## Mn2Ni5Si (space group Pbam)
DFT (r2SCAN) results
magnetic moment: 10.05 μB/formula unit

## GdBiFe2O6 (space group No. 146)
DFT (r2SCAN) results
magnetic moment: 7.0 μB/formula unit

## Y5InGa2 (space group No. 140)
DFT (r2SCAN) results
magnetic moment: 1.3 μB/formula unit

## Sr12Co10O27 (space group No. 1)
r²SCAN+U results
remark: the magnetic order is undecided
magnetic moment: 0.76 μB/formula unit

## CsCl-type HfRu
rVV10 results
magnetic moment: 0.00 μB/formula unit

## Na2Mn2O3 (space group No. 96)
DFT (r2SCAN) results
magnetic moment: 0.00 μB/formula unit

## NaCdCoF6 (space group No. 150)
PBE+U results
remark: another spin order may be lower
magnetic moment: 1.33 μB/formula unit

## Sc3ZrAs4 (space group Pm-3m)
DFT (r2SCAN) results
magnetic moment: 0.00 μB/formula unit